Calculations on Ba3Ag2Ga9 (Immm, No. 71) with r²SCAN yield an interband ε2 (0.5 eV) of 62, an interband ε2 (0.75 eV) of 42, an interband ε2 (1 eV) of 36, an interband ε2 (1.25 eV) of 34, an interband ε2 (1.5 eV) of 28 and an interband ε2 (2 eV) of 26.

Calculations on YRh3Zn2 (P6/mmm, No. 191) with r²SCAN yield an interband ε2 (0.5 eV) of 59, an interband ε2 (0.75 eV) of 60, an interband ε2 (1 eV) of 66, an interband ε2 (1.25 eV) of 46, an interband ε2 (1.5 eV) of 29 and an interband ε2 (2 eV) of 16.

Calculations on Sc2Ir2O7 (Fd-3m, No. 227) with r²SCAN yield an interband ε2 (0.5 eV) of 19, an interband ε2 (0.75 eV) of 7.5, an interband ε2 (1 eV) of 3.7, an interband ε2 (1.25 eV) of 1.2, an interband ε2 (1.5 eV) of 1.0 and an interband ε2 (2 eV) of 0.12.

Calculations on ScHfIrGa (P4mm, No. 99) with r²SCAN yield an interband ε2 (0.5 eV) of 36, an interband ε2 (0.75 eV) of 33, an interband ε2 (1 eV) of 30, an interband ε2 (1.25 eV) of 24, an interband ε2 (1.5 eV) of 29 and an interband ε2 (2 eV) of 19.

With r²SCAN, we obtain for TiRh5Ga4 (P4/mmm, No. 123) an interband ε2 (3 eV) of 16 and an interband ε2 (5 eV) of 6.5.

With r²SCAN+rVV10, we obtain for CaInBi2 (P4/mmm) an interband ε2 (3 eV) of 9.0 and an interband ε2 (5 eV) of 5.3.

Calculations on Sc2MgRh5Si2 (P4/mbm, No. 127) with r²SCAN yield an interband ε2 (3 eV) of 12 and an interband ε2 (5 eV) of 8.5.

Calculations on Zr3Ta4 (I4/mmm) with r²SCAN yield an interband ε2 (3 eV) of 13 and an interband ε2 (5 eV) of 16.

Calculations on ordered Ba0.5Sr0.5In (P4/mmm, No. 123) with r²SCAN yield an interband ε2 (3 eV) of 5.7 and an interband ε2 (5 eV) of 3.6.

With r²SCAN, we obtain for Sc6GaP2S3 (C2/m, No. 12) an interband ε2 (3 eV) of 7.1 and an interband ε2 (5 eV) of 7.1.

With r²SCAN, we obtain for Zr10AuBi6 (P-31m, No. 162) an interband ε2 (3 eV) of 13 and an interband ε2 (5 eV) of 14.

With r²SCAN, we obtain for DyH3 (P-3c1) an interband ε2 (3 eV) of 7.4 and an interband ε2 (5 eV) of 6.3.

With r²SCAN, we obtain for Ca3Ag8Zn3 (Immm, No. 71) an interband ε2 (0.5 eV) of 112, an interband ε2 (0.75 eV) of 78, an interband ε2 (1 eV) of 45, an interband ε2 (1.25 eV) of 27, an interband ε2 (1.5 eV) of 18 and an interband ε2 (2 eV) of 8.4.

With r²SCAN, we obtain for Sc8C3O3N (R-3m, No. 166) an interband ε2 (0.5 eV) of 13, an interband ε2 (0.75 eV) of 3.7, an interband ε2 (1 eV) of 5.8, an interband ε2 (1.25 eV) of 6.1, an interband ε2 (1.5 eV) of 8.1 and an interband ε2 (2 eV) of 6.0.

With r²SCAN, we obtain for Pd2Pt2P (Ccc2, No. 37) an interband ε2 (0.5 eV) of 103, an interband ε2 (0.75 eV) of 55, an interband ε2 (1 eV) of 41, an interband ε2 (1.25 eV) of 32, an interband ε2 (1.5 eV) of 27 and an interband ε2 (2 eV) of 19.

Calculations on ordered CaGe0.5Si0.5 (Amm2, No. 38) with r²SCAN yield an interband ε2 (0.5 eV) of 6.2, an interband ε2 (0.75 eV) of 7.8, an interband ε2 (1 eV) of 10, an interband ε2 (1.25 eV) of 5.9, an interband ε2 (1.5 eV) of 4.3 and an interband ε2 (2 eV) of 6.6.

With r²SCAN, we obtain for Sc2Pt (Pnma) an interband ε2 (0.5 eV) of 69, an interband ε2 (0.75 eV) of 35, an interband ε2 (1 eV) of 21, an interband ε2 (1.25 eV) of 17, an interband ε2 (1.5 eV) of 19 and an interband ε2 (2 eV) of 18.

Calculations on Y2Ni3CuGe4 (P-4m2, No. 115) with r²SCAN yield an interband ε2 (0.5 eV) of 50, an interband ε2 (0.75 eV) of 36, an interband ε2 (1 eV) of 29, an interband ε2 (1.25 eV) of 18, an interband ε2 (1.5 eV) of 15 and an interband ε2 (2 eV) of 9.7.

With r²SCAN, we obtain for USn3 (Pm-3m) an interband ε2 (3 eV) of 14 and an interband ε2 (5 eV) of 9.0.

Calculations on Pt3ZnB (C2/m) with r²SCAN yield an interband ε2 (3 eV) of 13 and an interband ε2 (5 eV) of 7.1.

With r²SCAN, we obtain for La3Cu4Ge4 (Immm, No. 71) an interband ε2 (0.5 eV) of 21, an interband ε2 (0.75 eV) of 12, an interband ε2 (1 eV) of 12, an interband ε2 (1.25 eV) of 20, an interband ε2 (1.5 eV) of 22 and an interband ε2 (2 eV) of 18.

Calculations on La3Cu2Si4 (C2/m, No. 12) with r²SCAN yield an interband ε2 (0.5 eV) of 56, an interband ε2 (0.75 eV) of 35, an interband ε2 (1 eV) of 28, an interband ε2 (1.25 eV) of 22, an interband ε2 (1.5 eV) of 22 and an interband ε2 (2 eV) of 18.

Calculations on Y2Pt9Ge (P4/mmm, No. 123) with r²SCAN yield an interband ε2 (0.5 eV) of 48, an interband ε2 (0.75 eV) of 43, an interband ε2 (1 eV) of 30, an interband ε2 (1.25 eV) of 26, an interband ε2 (1.5 eV) of 26 and an interband ε2 (2 eV) of 27.

With r²SCAN, we obtain for LaMg9Pt2 (I41/amd, No. 141) an interband ε2 (3 eV) of 8.1 and an interband ε2 (5 eV) of 3.7.